{"compound": "V₂W₃Al", "space_group": "C2/m, #12", "method": "r2SCAN", "elastic constant C46 [GPa]": -5.3}
{"compound": "Ba3Pt2Zn2", "space_group": "Immm", "method": "r2SCAN", "lightness in the CIE L*a*b* color space": 76, "CIE 1976 a* coordinate": -2, "CIE 1976 b* coordinate": 8, "CIELAB chroma C*": 9}